Calculated properties

r²SCAN predicts that Y3Sc2Ga3O12 [Ibca] has a cell volume V of 1946 Å³ and a number of formula units Z of 8.
MACE-MPA-0 (machine-learned potential) gives double perovskite Ba2FeMoO6 a unit cell volume (Z = 4) of 552.9 Å³ and a volume per atom of 13.82 Å³.
GGA-PBEsol gives ScAgSe2 [P-3m1] a cell volume (Z = 1) of 83.21 Å³.
MACE-MPA-0 (machine-learned potential) gives Pb6SSeTe4 [Cm] a unit cell volume (24 atoms) of 797.9 Å³ and a volume per atom of 33.25 Å³.